- O₈RbS₂Tl (R32, rhombohedral), free holes: HSE06 with spin–orbit coupling Seebeck coefficient at 600 K (doping 1e+18 per cm³) 782 μV/K, Seebeck coefficient at 600 K (doping 1e+19 per cm³) 584 μV/K, Seebeck coefficient at 600 K (doping 1e+20 per cm³) 386 μV/K, Seebeck coefficient at 600 K (doping 1e+21 per cm³) 196 μV/K
- Bi₂ClDyO₄ (P4/mmm, tetragonal), CB electrons: r²SCAN with spin–orbit coupling Seebeck coefficient at 600 K (doping 1e+18 per cm³) -439 μV/K, Seebeck coefficient at 600 K (doping 1e+19 per cm³) -246 μV/K, Seebeck coefficient at 600 K (doping 1e+20 per cm³) -90 μV/K
- Rb3Cd2Cl7 (I4/mmm), electrons: r²SCAN with spin–orbit coupling Seebeck coefficient at 600 K (doping 1e+18 per cm³) -506 μV/K, Seebeck coefficient at 600 K (doping 1e+19 per cm³) -309 μV/K, Seebeck coefficient at 600 K (doping 1e+20 per cm³) -125 μV/K
- C₇H₉N₂NaO₆ (P1̄, triclinic), CB electrons: r²SCAN with spin–orbit coupling (remark: The undoped crystal's own electrons and holes change the coefficient by 10 μV/K or more up to 10¹⁹ per cm³ at 900 K, and the second set's often at heavier doping and lower temperature too. Those values hang on the gap, and on giving electrons and holes the same relaxation time. r2SCAN usually makes a gap too narrow. HSE06 gives these bands a gap of 2.17 eV; The electrons are so heavy that they may hop rather than move in bands, which the calculation assumes) Seebeck coefficient at 600 K (doping 1e+18 per cm³) -795 μV/K, Seebeck coefficient at 600 K (doping 1e+19 per cm³) -596 μV/K, Seebeck coefficient at 600 K (doping 1e+20 per cm³) -398 μV/K, Seebeck coefficient at 600 K (doping 1e+21 per cm³) -199 μV/K
- hexagonal Br₃La, CB electrons: r²SCAN with spin–orbit coupling (remark: The electrons are so heavy that they may hop rather than move in bands, which the calculation assumes) Seebeck coefficient at 600 K (doping 1e+18 per cm³) -913 μV/K, Seebeck coefficient at 600 K (doping 1e+19 per cm³) -714 μV/K, Seebeck coefficient at 600 K (doping 1e+20 per cm³) -516 μV/K, Seebeck coefficient at 600 K (doping 1e+21 per cm³) -317 μV/K
- ordered SrZr₀.₂₅Ti₀.₇₅O₃ (Pmmm, orthorhombic), CB electrons: HSE06 with spin–orbit coupling Seebeck coefficient at 600 K (doping 1e+18 per cm³) -690 μV/K, Seebeck coefficient at 600 K (doping 1e+19 per cm³) -492 μV/K, Seebeck coefficient at 600 K (doping 1e+20 per cm³) -297 μV/K, Seebeck coefficient at 600 K (doping 1e+21 per cm³) -124 μV/K
- Ba2PdF6 (Cmce), holes: r²SCAN with spin–orbit coupling (remark: The holes are so heavy that they may hop rather than move in bands, which the calculation assumes) Seebeck coefficient at 600 K (doping 1e+18 per cm³) 812 μV/K, Seebeck coefficient at 600 K (doping 1e+19 per cm³) 613 μV/K, Seebeck coefficient at 600 K (doping 1e+20 per cm³) 414 μV/K, Seebeck coefficient at 600 K (doping 1e+21 per cm³) 210 μV/K
- GaMgTm (P6̄2m, hexagonal), free holes: r²SCAN with spin–orbit coupling (remark: The undoped crystal's own electrons and holes change the coefficient by 10 μV/K or more up to 10²⁰ per cm³ at 300 K, up to 10²¹ at 600 K and up to 10²¹ at 900 K, and the second set's often at heavier doping and lower temperature too. Those values, of which some even have their sign reversed, hang on the overlap, and on giving electrons and holes the same relaxation time. r2SCAN can close a real gap. In the DFT code and without spin-orbit coupling, HSE06 gives these bands no gap) Seebeck coefficient at 600 K (doping 1e+18 per cm³) -34 μV/K, Seebeck coefficient at 600 K (doping 1e+19 per cm³) -34 μV/K, Seebeck coefficient at 600 K (doping 1e+20 per cm³) -32 μV/K, Seebeck coefficient at 600 K (doping 1e+21 per cm³) 29 μV/K
- arsenopyrite-type RhSb₂, free holes: r²SCAN with spin–orbit coupling (remark: The undoped crystal's own electrons and holes change the coefficient by 10 μV/K or more up to 10¹⁹ per cm³ at 300 K, up to 10²⁰ at 600 K and up to 10²⁰ at 900 K, and the second set's often at heavier doping and lower temperature too. Those values, of which some even have their sign reversed, hang on the gap, and on giving electrons and holes the same relaxation time. HSE06 gives these bands a gap of 0.14 eV) Seebeck coefficient at 600 K (doping 1e+18 per cm³) -2 μV/K, Seebeck coefficient at 600 K (doping 1e+19 per cm³) 32 μV/K, Seebeck coefficient at 600 K (doping 1e+20 per cm³) 167 μV/K, Seebeck coefficient at 600 K (doping 1e+21 per cm³) 84 μV/K
- In3(BF4)F2 (Cmcm), holes: HSE06 with spin–orbit coupling Seebeck coefficient at 600 K (doping 1e+18 per cm³) 638 μV/K, Seebeck coefficient at 600 K (doping 1e+19 per cm³) 440 μV/K, Seebeck coefficient at 600 K (doping 1e+20 per cm³) 244 μV/K, Seebeck coefficient at 600 K (doping 1e+21 per cm³) 77 μV/K
- ordered BiTe₀.₅S₂.₅ (Cmcm, orthorhombic), free holes: r²SCAN with spin–orbit coupling (remark: The undoped crystal's own electrons and holes change the coefficient by 10 μV/K or more up to 10¹⁹ per cm³ at 600 K and up to 10²⁰ at 900 K, and the second set's often at heavier doping and lower temperature too. Those values, of which some even have their sign reversed, hang on the gap, and on giving electrons and holes the same relaxation time. r2SCAN usually makes a gap too narrow. HSE06 gives these bands a gap of 0.59 eV) Seebeck coefficient at 600 K (doping 1e+18 per cm³) -189 μV/K, Seebeck coefficient at 600 K (doping 1e+19 per cm³) 267 μV/K, Seebeck coefficient at 600 K (doping 1e+20 per cm³) 263 μV/K, Seebeck coefficient at 600 K (doping 1e+21 per cm³) 94 μV/K
- BaBi₂CaMg (Cmc2₁, orthorhombic), CB electrons: HSE06 with spin–orbit coupling Seebeck coefficient at 600 K (doping 1e+19 per cm³) -188 μV/K, Seebeck coefficient at 600 K (doping 1e+20 per cm³) -104 μV/K